Simulation summary

Formula; Symmetry; System; Method; Remark; Result
Mg6TeS5; Cm, no. 8; -; r2SCAN+D3(BJ); without LO-TO splitting; highest Γ-point phonon frequency 402 cm⁻¹
NiGeTe4; P2/m, no. 10; -; r2SCAN+rVV10; -; "V_zz(Ni) 1.34 ×10²¹ V/m²; asymmetry parameter η of the Ni EFG tensor 0.78; magnitude of the Ni quadrupole coupling constant 5.26 MHz; highest NQR transition frequency for Ni 2.88 MHz; V_zz(Ge) 2.13 ×10²¹ V/m²; asymmetry parameter η of the Ge EFG tensor 0.20"
PdPt2Bi2; R-3m, no. 166; -; r2SCAN; -; "C11 152 GPa; C12 115 GPa; C13 94.4 GPa; C33 166 GPa; C44 42.8 GPa; C14 9.9 GPa"
PSeF3; Pmn21, no. 31; at 8 GPa; AK13; -; electron effective mass 2.44 mₑ
SrAu6Al; R-3m, no. 166; -; r2SCAN; -; "perceptual lightness L* 85; redness (a*) -1; b* coordinate in CIELAB colour space 4; C* value in CIELAB color space 4"
non-crystalline lanthanum aluminum oxynitride (La0.52Al0.48O0.93N0.38); -; -; r2SCAN+rVV10; a learned potential made the glass; mass density (ρ) 5.12 g cm⁻³
Ba3HfTi2O9; P-3m1, no. 164; substitutional vanadium impurity at the Ti site, 1-in-4 replacement; r2SCAN; doubtful: the cell's symmetry or starting geometry may have kept it from a lower structure; substitutional energy 2.5 eV
LaNiSnN; P4/nmm, no. 129; -; r2SCAN-L; -; N(E) within ~0.4 eV of E_F 0.416 states/eV per atom
Ag3Ga2AlSe6; I-4, no. 82; -; r2SCAN; -; "averaged Ag self-IFC 46 N/m; averaged Ga self-IFC 150 N/m; averaged Al self-IFC 165 N/m; averaged Se self-IFC 132 N/m"
FeCo(110) [Pm-3m]/indium monoselenide (0001) [P-6m2] interface; -; -; r2SCAN+rVV10; this method failed a lab check: work of separation; work of separation 1.11 J m-2
MgPt3O6; Cmmm, no. 65; substitutional N impurity at the O site (N_O), defect at 8p (0.21, 0.37, 0), chemical potentials at which the host's decomposition phases coexist; r2SCAN with HSE06 band edges; -; "E_form at the VBM (q = 0) 2.36 eV; E_form at the VBM (q = -1) 2.76 eV"
CuSeO4; P21/m, no. 11; at T = 600 K; r2SCAN; -; "lattice thermal conductivity along the a axis within a single 100 nm grain 2.1 W/(m K); b-axis κ_ph within one 100 nm crystallite 1.5 W/(m K); intragrain lattice thermal conductivity along c for a grain size of 100 nm 1.2 W/(m K)"